[DFT-PBE] aluminium monoxycarbide(11-20) surface (P-6m2, no. 187), film 5.2 angstroms in thickness: theoretical Eg^dir = 2.549 eV
[GW (G₀W₀@PBEsol)] cadmium(II) telluride, (110) in-plane biaxial strain of -1.5%, no out-of-plane cell relaxation: theoretical Eg^dir = 1.398 eV; vs experiment: unstrained CdTe (β, F-43m): band gap 1.44 eV (300 K)